Computed values

Sc5Ge3 (space group P63/mcm), at 300 K by r²SCAN => median mean free path of heat-carrying phonons 38 nm, median heat-carrier speed 3.4 km s⁻¹, median lifetime of heat-carrying phonons 10 ps
rock-salt CeN, temperature: 600 K by r²SCAN => median mean free path of heat-carrying phonons 22 nm, median heat-carrier speed 2.7 km s⁻¹, median lifetime of heat-carrying phonons 7.4 ps
FeB (space group Cmcm), temperature: 300 K by r²SCAN => median mean free path of heat-carrying phonons 130 nm, median heat-carrier speed 4.3 km s⁻¹, median lifetime of heat-carrying phonons 28 ps
Cd2BeO3 (space group Cmc21), at 600 K by r²SCAN => median mean free path of heat-carrying phonons 27 nm, median heat-carrier speed 2.4 km s⁻¹, median lifetime of heat-carrying phonons 8.4 ps
BaSrTi2N4 (space group P4mm), at 600 K by r²SCAN => median mean free path of heat-carrying phonons 7.3 nm, median heat-carrier speed 2.9 km s⁻¹, median lifetime of heat-carrying phonons 3.1 ps
Al2GeO4 (space group Ama2), at 600 K by r²SCAN => median mean free path of heat-carrying phonons 24 nm, median heat-carrier speed 3.2 km s⁻¹, median lifetime of heat-carrying phonons 6.9 ps
La2Se3 (space group Pnma), at 600 K by r2SCAN+rVV10 => median mean free path of heat-carrying phonons 7.5 nm, median heat-carrier speed 1.9 km s⁻¹, median lifetime of heat-carrying phonons 3.8 ps
FrAuSiS$_3$ (space group C2/m), temperature: 300 K by r2SCAN+rVV10 => median mean free path of heat-carrying phonons 8.4 nm, median heat-carrier speed 1.2 km s⁻¹, median lifetime of heat-carrying phonons 8.3 ps
wurtz-kesterite Li$_2$ZnGeSe$_4$, temperature: 600 K by r²SCAN => median mean free path of heat-carrying phonons 44 nm, median heat-carrier speed 1.9 km s⁻¹, median lifetime of heat-carrying phonons 20 ps
BaMnAsF (space group P4/nmm), temperature: 600 K by r²SCAN => median mean free path of heat-carrying phonons 16 nm, median heat-carrier speed 2.1 km s⁻¹, median lifetime of heat-carrying phonons 7.2 ps
Ba3Ir2O9 (space group R-3c), at 600 K by r²SCAN => median mean free path of heat-carrying phonons 5.6 nm, median heat-carrier speed 2.0 km s⁻¹, median lifetime of heat-carrying phonons 2.7 ps
CuZn(SO$_4$)$_2$ (space group P2$_1$/c), temperature: 300 K by r²SCAN => median mean free path of heat-carrying phonons 11 nm, median heat-carrier speed 2.6 km s⁻¹, median lifetime of heat-carrying phonons 4.3 ps
Na6O(SO4)2 (space group Fm-3m), at 300 K by r²SCAN => median mean free path of heat-carrying phonons 9.0 nm, median heat-carrier speed 2.9 km s⁻¹, median lifetime of heat-carrying phonons 2.7 ps
Sc$_2$Te$_3$ (space group Fddd), temperature: 300 K by r2SCAN+rVV10 => median mean free path of heat-carrying phonons 72 nm, median heat-carrier speed 1.9 km s⁻¹, median lifetime of heat-carrying phonons 34 ps
B2 RuSi, temperature: 600 K by r²SCAN => median mean free path of heat-carrying phonons 7.3 nm, median heat-carrier speed 3.7 km s⁻¹, median lifetime of heat-carrying phonons 2.3 ps
NaScP$_2$S$_6$ (space group Fdd2), temperature: 300 K by r²SCAN => median mean free path of heat-carrying phonons 16 nm, median heat-carrier speed 2.1 km s⁻¹, median lifetime of heat-carrying phonons 7.2 ps